Formula, Symmetry, Functional, net spin moment [Bohr magnetons per atom]
K2SrPaS4, P2/m, r2SCAN+rVV10, 0.1
Mo4GeSn3, P-43m, PBEsol+SOC, 1.0
monoclinic PoSe2, C2/m, HSE06+D3, 0.0
ScMg2Al, Pmmm, r2SCAN, 0.0